DFT results

Zr₃BiTe [P2₁/m] / r²SCAN / unit cell volume (Z = 2) 249.9 Å³
Cu₂O [Pn3̄m] / MACE-MPA-0 (machine-learned potential) / unit cell volume (6 atoms) 79.05 Å³
La₅Y₃ [Cmmm] / r²SCAN / unit cell volume (16 atoms) 572.6 Å³
Pb2RuTaO6 [P4/mmm] / GGA-PBEsol / unit cell volume 127.5 Å³ / number of formula units Z 1 / volume per atom 12.75 Å³